Ag4CuF7 [No. 2] by r2SCAN+U → average Bader volume of Ag 17.4 Å^3, average Bader volume of Cu 8.9 Å^3, average Bader volume of F 12.4 Å^3
C6MoRe2W3 [No. 174], (21-30) facet by r2SCAN meta-GGA → surface energy γ 3.76 J m⁻²